Calculated properties

Within r²SCAN+rVV10, CaY2Te3 in P63/mmc is found to have a unit cell volume of 359.2 Å³, a number of formula units Z of 2 and a volume per atom of 29.93 Å³.

Within MACE-MPA-0 (machine-learned potential), Ba₂CdB₂O₆ in No. 12 is found to have a unit cell volume (22 atoms) of 315.9 Å³.

Within MACE-MPA-0 (machine-learned potential), Ag₂PbSe₃ in No. 36 is found to have a unit cell volume of 711.5 Å³ and a number of formula units Z of 4.

C₁₀H₅ClF₂N₂OS in No. 2 was studied in rVV10, where its unit cell volume equals 511.9 Å³ and its number of atoms in the cell equals 44.

K₂CuBiBr₆ in No. 225 was studied in PET-MAD-S 1.6 (machine-learned potential), where its unit cell volume equals 1301 Å³ and its number of formula units Z equals 4.

orthorhombic Bi₂S₃ was studied in LDA, where its unit cell volume equals 479.3 Å³ and its number of formula units Z equals 4.

Y2IrO6 in P321 was studied in r2SCAN, where its unit cell volume (Z = 3) equals 364.8 Å³ and its volume per atom equals 13.51 Å³.

Within PBE, Pt6SiGe2 in P-6 is found to have a unit cell volume of 140.1 Å³ and a number of atoms in the cell of 9.

Sn3SiC4 in P-43m was studied in optB86b-vdW, where its unit cell volume (8 atoms) equals 117.2 Å³.

BaAuZn₁₁ in No. 12 was studied in r2SCAN, where its unit cell volume (Z = 2) equals 442.3 Å³.

Within rigid-ion Morse (force field), SiO₂ in No. 5 is found to have a unit cell volume of 428.5 Å³ and a number of formula units Z of 8.

Within PBEsol, Nb₂CrN₃ in No. 139 is found to have a unit cell volume (12 atoms) of 119.3 Å³.

Within r²SCAN+rVV10, TiSi₇C₈ in No. 216 is found to have a unit cell volume of 681.0 Å³, a number of formula units Z of 4 and a volume per atom of 10.64 Å³.

Within r2SCAN, Y2CoAuO6 in R-3 is found to have a unit cell volume (hexagonal axes, Z = 3) of 355.0 Å³.

Within r2SCAN, Y2ScAlN4 in I4/mmm is found to have a unit cell volume of 201.8 Å³ and a number of atoms in the cell of 16.

perovskite ErCrO₃ was studied in r²SCAN+U, where its unit cell volume (20 atoms) equals 214.6 Å³.

Within r2SCAN, KBa₂IO₆ in No. 225 is found to have a unit cell volume of 644.0 Å³ and a number of formula units Z of 4.

Within rVV10, C₂H₄N₂NiSe₄ in No. 14 is found to have a unit cell volume (Z = 4) of 860.6 Å³.

Ag3NbS4 in Pmn21 was studied in r2SCAN, where its unit cell volume (16 atoms) equals 374.6 Å³ and its volume per atom equals 23.41 Å³.

Within r2SCAN, L10 PdZn in No. 123 is found to have a unit cell volume of 27.84 Å³, a number of atoms in the cell of 2 and a volume per atom of 13.92 Å³.

Within PBEsol, YHfRu₂ in No. 123 is found to have a unit cell volume of 70.67 Å³, a number of formula units Z of 1 and a volume per atom of 17.67 Å³.

Within PBE, beta-BaZn₂As₂ is found to have a unit cell volume (10 atoms) of 234.6 Å³ and a volume per atom of 23.46 Å³.

TiW in No. 74 was studied in r2SCAN, where its unit cell volume equals 129.3 Å³ and its number of atoms in the cell equals 8.

Within RPBE, VMoN2 in P-6m2 is found to have a unit cell volume (Z = 1) of 38.13 Å³.

Within r2SCAN, FePd2 in Immm is found to have a unit cell volume (Z = 2) of 85.26 Å³ and a volume per atom of 14.21 Å³.

Within PBEsol, La3Al3TlSn2 in Cm is found to have a unit cell volume of 471.0 Å³, a number of formula units Z of 2 and a volume per atom of 26.17 Å³.

Within r2SCAN, Ba₃Hf₄Ta₄O₂₁ in No. 158 is found to have a unit cell volume of 908.8 Å³, a number of atoms in the cell of 64 and a volume per atom of 14.20 Å³.

AgGaSe₂ in No. 40 was studied in PBE+D3, where its unit cell volume (32 atoms) equals 807.6 Å³ and its volume per atom equals 25.24 Å³.

Fe5Co in Cmmm was studied in PET-OMat-S (machine-learned potential), where its unit cell volume (12 atoms) equals 138.0 Å³.

thiospinel MgTi₂S₄ was studied in r2SCAN, where its unit cell volume (Z = 8) equals 1109 Å³.

CsOH·4H₂O in No. 1 was studied in r2SCAN, where its unit cell volume (15 atoms) equals 147.2 Å³ and its volume per atom equals 9.810 Å³.

Within r2SCAN, YScCo4Si4 in P4/mmm is found to have a unit cell volume (10 atoms) of 139.2 Å³ and a volume per atom of 13.92 Å³.